r2SCAN gives the dysprosium nickel gallium sulfide Dy3NiGaS7 [P63] (T/K = 300) a cubic anharmonicity of the forces at classical thermal amplitudes as a percentage of the harmonic term of 18, a four-phonon percentage of the total scattering rate of heat-carrying phonons of 5 and a Wigner coherence term as a percentage of total κ_L of 11.
r²SCAN+rVV10 predicts that 2H-WS2 [P63/mmc] has a density ρ of 7.57 g/cc, an energy relative to competing phases of -916 meV atom⁻¹ and an atomization energy per atom of 5.77 eV/atom. Experiment gives it a density of 7.5 g/cm³ (tungstenite, hexagonal, 283 K) and a cohesive energy of 5.78 eV per atom.
r²SCAN+rVV10 with HSE06 band edges predicts that tin (100) in contact with lithium oxide (111) has a barrier height Φ_Bn of 5.09 eV.
TPSS gives VYNO [P4/mmm] an electron effective mass of 0.34 mₑ.
r2SCAN predicts that the strontium palladium silicide SrPd3Si [P4/nmm] has a compression modulus of 106 GPa.
r2SCAN gives the gadolinium tungsten boride Gd3WB7 [Cmcm] an unsigned on-site spin magnetic moment (Gd, w/ SOC) of 7.00 μB.
r²SCAN with HSE06's shift predicts that amorphous Sn–In–O (23.3 at.% Sn, 12 at.% In and 64.7 at.% O) (remark: a learned potential made the glass) has a refractive index (633 nm) of 2.100.
r²SCANh gives the bismuth titanium oxide Bi2Ti2O7 [Ima2] (remark: without LO-TO splitting) a highest Γ-point phonon frequency of 772 cm-1.
PBEsol predicts that HfMo5 intermetallic [Cmmm] has a density of electronic states g(E) within roughly 0.2 eV on either side of the Fermi level of 0.466 states/eV per atom, a Voigt–Reuss–Hill shear modulus of 107.6 GPa, a Young's modulus (Voigt–Reuss–Hill average) of 281.3 GPa, a ν_VRH of 0.307, a polycrystalline longitudinal elastic wave velocity v_l of 5.826 km/s and a polycrystalline shear wave velocity of 3.072 km/s.
HSE06 predicts that the manganese gold selenide MnAuSe4 [P2/m] has a theoretical bandgap E_g for a single spin orientation of 0.86 eV.
GW (G0W0@r²SCAN) predicts that Ca2MgBi2 intermetallic [Cmc21] has a theoretical band gap of 1.15 eV.
r²SCAN with HSE06 band edges predicts that a vacancy on the S sublattice (VS) in rubidium copper titanium sulfide Rb2Cu2TiS4 [P42/mcm] (remark: further charges may be stable) has an emission bandwidth at 300 K for hole capture by a center of charge 0 of 0.39 eV.
TASK gives O substituting for Cl in Hg3AsS4Cl [P63mc] (1 in 4) a total spin moment per cell of 1 μB and a largest local magnetic moment (spin contribution) of 0.157 μB.
PBEsol predicts that the strontium silicide SrSi [R-3m] has a product of resistivity and electron mean free path along the c direction of 78.41 10⁻¹⁶ Ω m².
r²SCAN+rVV10 with HSE06 band edges predicts that P63/mmc Ru(0001) on P-4m2 HgCdTe2(100) [zincblende (110)] (remark: this method failed a lab check: a barrier's change between two metals on one substrate) has a barrier height Φ_Bn of -0.53 eV and a barrier height Φ_Bp of 0.97 eV.
r2SCAN predicts that Ba8CaB6N12 [Pm-3m] has an occupation n_5p per Ba atom of 6.0, a band center ε_5p − E_VBM of occupied Ba states of -11.85 eV, an occupation n_2p per B atom of 1.6, a band center ε_2p − E_VBM of occupied B states of -2.91 eV, an occupation n_2p per N atom of 4.5 and a band center ε_2p − E_VBM of occupied N states of -2.14 eV.